{"formula": "Al2(B3O7)(OH)", "sg": "Pnma", "xc": "DFT (r2SCAN)", "shear modulus [GPa]": 23.0, "elastic modulus [GPa]": 58.3, "Poisson's coefficient ν": 0.27, "ρ [g/cm³]": 2.04, "bulk modulus B [GPa]": 27.2, "elastic anisotropy index Aᵁ": 17}
{"formula": "La3SeS2", "sg": "Immm", "xc": "r2SCAN+rVV10", "sulfur 3p band centre (filled states only, Fermi level at zero) [eV]": -4.65}
{"formula": "FeNiF6", "sg": "R-3", "xc": "TPSS", "DOS near EF (about ±0.2 eV) [states/eV per atom]": 0.199, "near-EF spin polarization [%]": 99.71, "max. atomic spin moment ms [μB]": 3.780}
{"formula": "CuAuO2", "sg": "P6_3/mmc", "xc": "DFT (r2SCAN)", "mean Cu Bader volume [Å³]": 7.8, "mean Au Bader volume [Å³]": 18.2, "mean O Bader volume [Å³]": 10.4}
{"formula": "FeHfZrS5", "sg": "C2/m", "xc": "r2SCAN+rVV10", "maximum local moment m_max [μB]": 3.27, "μ_0M_s [T]": 0.00, "absolute spin polarisation at the Fermi level [%]": 0.00, "energetic preference for ferromagnetism over the lowest-lying alternative ordering [meV per magnetic atom]": -5}
{"formula": "Rh6CuZn5", "sg": "Immm", "xc": "DFT (r2SCAN)", "Drude plasma frequency [eV]": 5.25, "vF,rms [×10⁵ m/s]": 4.04, "ρ0λ product [×10⁻¹⁶ Ω m²]": 8.37, "minimum plasma frequency [eV]": 4.90, "maximum plasma frequency [eV]": 5.65, "best-axis ρλ [×10⁻¹⁶ Ω m²]": 7.59}
{"formula": "BeZn3Se4", "sg": "Pm", "case": "+2.4% biaxial strain in the (010) plane, other dimensions held", "xc": "MGGAC", "theoretical band-gap energy [eV]": 2.92}
{"formula": "Ca5Ni2Sb", "sg": "I4/mcm", "xc": "DFT (r2SCAN)", "bulk modulus [GPa]": 38}